Pb3Hf2O7 (Fmm2)
functional: HSE06
computed electronic band gap: 3.56 eV

Ag, (001) in-plane biaxial strain of +1.5%, no out-of-plane cell relaxation
functional: SCC-DFTB (tight binding)
density of states within about 0.2 eV of the Fermi energy: 0.346 states/eV per atom
average electron speed at the Fermi level: 11.51 10⁵ m/s
ΔE vs. the undeformed cell: 5.657 meV per atom
mean in-plane stress (negative in compression): 3.065 GPa

In2MnFeO6 (P-6m2), neutral O vacancy (next to 3 Mn), 30-atom cell
functional: PBE
mean radial shift ⟨Δr⟩ of the defect's first neighbours (negative if inward): 0.115 Å
maximum host-atom displacement: 0.115 Å

MnBaSbF (P4/nmm)
functional: r²SCAN
density ρ: 5.60 g/cc
formation energy ΔE$_{cp}$ relative to the most competing phases: -51 meV per atom
cohesive energy: 4.26 eV per atom